NbRu$_{3}$ (space group No. 221), on the lattice of NbNi3 | LDA | density of states within about 0.2 eV of the Fermi level: 0.864 states/eV per atom | mean Fermi velocity: 6.127 10⁵ m/s
HfZnGa (space group No. 194), on the lattice of TiZnGa | HSE | density of states within about 0.2 eV of the Fermi level: 0.250 states/eV per atom
Pb4HgTe5 (space group I4/mmm), +1% biaxial strain in the (001) plane | r²SCAN (remark: doubtful: the average over energy may be far from the value at the Fermi level itself, and can even change the other way) | density of states within about 0.2 eV of the Fermi level: 0.151 states/eV per atom
Sb$_{3}$S$_{4}$ (space group No. 166) | rVV10 | density of states within about 0.2 eV of the Fermi level: 0.395 states/eV per atom